Calculated properties

PdZn2O4 (P4_122, No. 91) by r2SCAN => heat of formation -1.18 eV atom⁻¹
Al6FeGe2 (P-62m, No. 189) by r2SCAN => heat of formation -0.03 eV atom⁻¹
CuMgCa (P4/nmm, No. 129) by SG4 (remark: doubtful: it includes the strain energy of another functional's geometry) => heat of formation -0.05 eV atom⁻¹
SnGaO3 (P-31m, No. 162) by PBEsol => heat of formation -1.65 eV atom⁻¹
SnZn5La12 (Immm, No. 71) by r2SCAN => heat of formation -0.27 eV atom⁻¹
MoF4 (Fmmm, No. 69) by r2SCAN+U+rVV10 => heat of formation -2.65 eV atom⁻¹
chalcopyrite MgGeSb2 by PET-MAD-S 1.6 (machine-learned potential) => heat of formation -0.13 eV atom⁻¹
Si2GeGa (Cm) by HSE06 => heat of formation 0.28 eV atom⁻¹
AgPdScY (Amm2, No. 38) by PBEsol => heat of formation -0.55 eV atom⁻¹
OsCs2Br6 (Fm-3m, No. 225) by r2SCAN+rVV10 => heat of formation -1.14 eV atom⁻¹
Au5Pd2Ba5 (C2/m, No. 12) by r2SCAN => heat of formation -0.74 eV atom⁻¹
ordered NiZr0.5Ti0.5 (Pm, No. 6), 1 + 1 superlattice by PBEsol => heat of formation -0.41 eV atom⁻¹